Calculated properties

DFT (r2SCAN) run on BaAs2O6 (space group P-31m) finished: conduction-band effective mass = 0.49 mₑ
DFT (r2SCAN) run on CaMgSi2O6 (space group C2/c), (010) face, outermost layer Mg, subsurface 2 O finished: γ_surf = 1.1 J/m²
r2SCAN+rVV10+SOC run on Mo2Zn2C (space group P63/mmc) finished: electronic density of states near the Fermi level (within about 0.2 eV) = 0.747 states/eV per atom
r2SCAN shifted to the HSE06 gap run on Bi4Ti3O12 (space group Aea2) finished: absorption threshold for vertical transitions at α = 1 μm⁻¹ = 4.48 eV, calculated blueshift of the absorption onset from the bandgap = 0.47 eV, absorption threshold for vertical transitions at α = 10 μm⁻¹ = 4.65 eV, absorption coefficient at 589 nm from direct transitions = 0.00 per μm, maximum theoretical PV efficiency for a 0.5-micrometer-thick absorber (direct absorption only) = 0.0 %
r2SCAN+rVV10 run on La9CSb5O4 (space group P4/n) finished: C16 = -16.8 GPa
DFT (r2SCAN) run on Si5C2N4 (space group P31m) finished: Debye sound velocity = 7.74 km/s, maximum sound velocity over all directions = 12.29 km/s, lowest elastic wave velocity along any direction = 6.44 km/s, polycrystalline acoustic impedance = 35.3 MRayl, Cahill's glass limit of the phonon thermal conductivity at 300 K = 1.68 W/m·K
hybrid DFT (HSE06) run on CoPt3 (space group C2/m), +3.6% biaxial strain in the (001) plane finished: lowest zone-centre optic mode frequency (negative when imaginary) = 74.19 cm^-1
DFT (r2SCAN) run on Ti2FeIr2CuGa2 (space group P-4m2) finished: modulus of the Fe atomic spin moment with SO coupling = 2.25 Bohr magnetons
DFT (r2SCAN) run on TlHfS2Cl (space group P21/m), +1.5% uniaxial strain along [010] finished: strain energy per atom = 1.556 meV per atom, uniaxial stress σ (positive in tension) = 1.238 GPa
DFT (r2SCAN) run on PbTaS2 (space group P63/mmc), (0001) face, outermost layer Pb, subsurface S finished: WF = 2.9 eV
PBEsol+DMFT run on NaSrCuF6 (space group P312), Ar(i)^0 center, 27-atom cell finished: highest long-lived on-site d-electron moment in the paramagnetic (PM) phase = 1.803 Bohr magnetons, largest unscreened (instantaneous) d-shell local moment = 1.849 Bohr magnetons
DFT (r2SCAN) run on Ti3CP (space group Cmcm) (remark: metallic, and in good metals electrons carry most of the heat) finished: bulk/shear modulus ratio = 1.50, longitudinal speed of sound = 8.58 km/s, transverse acoustic velocity = 5.10 km/s, average sound speed v_avg = 5.64 km/s, Debye temperature = 714 K, κL,min = 1.9 W/m·K
hybrid DFT (HSE06) run on BiIn3S4 (space group Cc), Ni(Bi) center finished: (2+/+) level relative to the valence band maximum = 0.59 eV, (2+/+) level's depth below the conduction band minimum = 0.61 eV, (+/0) level relative to the valence band maximum = 1.19 eV, (+/0) level's depth below the conduction band minimum = 0.01 eV
hybrid DFT (HSE06) run on LaBi3Ge3Se9S3 (space group R3c) finished: calculated Eg^dir = 1.91 eV
DFT (LDA) run on Cu2MnAlO4 (space group P-3m1) finished: magnetic moment = 0.3 Bohr magnetons per atom
r2SCAN+rVV10 run on Fr2ReI6 (space group Fm-3m) finished: mean-field ordering temperature = 28 K, θCW = -85 K, bandwidth of the spin-wave dispersion = 9.8 meV
DFT (r2SCAN) run on SrSnSiO5 (space group C2/c) finished: C11 = 203 GPa, C12 = 72.8 GPa, C13 = 62.8 GPa, C22 = 315 GPa, C23 = 92.9 GPa, C33 = 215 GPa
DFT (r2SCAN) run on ScPb2TaO6 (space group P4/mbm), -2% uniaxial strain along [100] finished: atomic volume = 13 Å^3/atom
hybrid DFT (HSE06) run on PbB2ZrO6 (space group R-3), at 8 GPa finished: relative volume change = -6.585 %
r2SCAN+rVV10 with HSE06 band edges run on Sr3AlSb3 (space group Cmce), Si(Al) center, in the growth that favours it most finished: defect formation energy E^f for a mid-gap Fermi level = 0.58 eV
DFT (r2SCAN) run on Sc3RhIr2 (space group P4/mmm) finished: nearest-neighbour bond length d(Sc–Ir) = 2.78 Å, nearest-neighbour bond length d(Sc–Rh) = 2.78 Å
r2SCAN+rVV10 run on Sn3MoO6 (space group P-1) finished: calculated density = 6.26 g/cm³, E_hull (compound itself excluded from the hull) = 59 meV per atom, atomization energy per atom = 5.11 eV atom⁻¹
DFT (r2SCAN) run on Ca6HfO8 (space group Fm-3m) finished: shear modulus G = 74 GPa, E = 181 GPa
PBEsol+SOC run on Zr2Sb (space group I4/mmm) finished: ρ(300 K) = 49 uOhm cm